We ran RS-DDH on C<sub>16</sub>H<sub>6</sub>Cl<sub>2</sub>N<sub>4</sub> (P2<sub>1</sub>/c) (at 4 GPa) and found that its calculated E<sub>gap</sub> is 2.3 eV.